First-principles data

Q: What does r²SCAN give for SrAsO3 [P1]?
A: The isochoric heat capacity (50 K) is 26.0 J/(mol K), the isochoric heat capacity (100 K) is 52.5 J/(mol K), the isochoric heat capacity (200 K) is 82.0 J/(mol K), the isochoric heat capacity (298 K) is 97.0 J/(mol K), the isochoric heat capacity (600 K) is 115.5 J/(mol K) and the isochoric heat capacity (1000 K) is 121.0 J/(mol K).

Q: What does r²SCAN give for TaB [Cmcm]?
A: The specific heat at 300 K is 0.197 J/(g K) and the electrons part of heat capacity is 0.2 J/(mol K).

Task: estimate the PBEsol+DMFT result for Ti2CrAg [P4/mmm].
Answer: electronic heat capacity coefficient γ 10.376 mJ/(mol K²)

Task: estimate the r²SCAN result for ScFeP [P2_1/m].
Answer: energy above hull 73 meV/atom, cohesive energy 5.08 eV/atom, states at Fermi level 0.31 per eV per atom, unenhanced Sommerfeld coefficient 2.19 mJ/(mol K²) and density 5.05 g/cm³

Task: estimate the r²SCAN result for Pu5Pb4 [P63/mcm].
Answer: energy above hull 0.0 meV/atom, cohesive energy 3.53 eV/atom, states at Fermi level 1.26 per eV per atom, unenhanced Sommerfeld coefficient 26.64 mJ/(mol K²), density 13.01 g/cm³ and formation energy with spin-orbit coupling -0.465 eV/atom

Task: estimate the PBEsol result for CoSi [C2/m].
Answer: lowest optical phonon at the zone centre (negative if imaginary) 204.7 cm⁻¹, mean linear thermal expansion coefficient at 300 K 8.758 10⁻⁶/K, mean Grüneisen parameter at 300 K 1.778, heat capacity at constant pressure at 300 K 43.70 J/(mol K) and entropy at 298.15 K 42.24 J/(mol K)
As measured, CoSi (P213) has a linear thermal expansion coefficient of 10.6 10⁻⁶/K (300 to 1073 K), a heat capacity of 44.335 J/(mol K) (298.15 K) and a standard entropy of 43.1 J/(mol K).

Task: estimate the r²SCAN result for NbRhGa [P-6m2].
Answer: energy above hull 54 meV/atom, cohesive energy 5.48 eV/atom, states at Fermi level 0.41 per eV per atom, unenhanced Sommerfeld coefficient 2.91 mJ/(mol K²) and density 9.63 g/cm³

Q: What does r²SCAN give for Cu5Sn4 with 7 of 15 Cu atoms replaced by Pt and 1 of 12 Sn atoms by Al?
A: The volume change on forming from the elements is -6.26 %, the heat of formation is -0.3804 eV/atom and the energy above competing phases is 0.0428 eV/atom.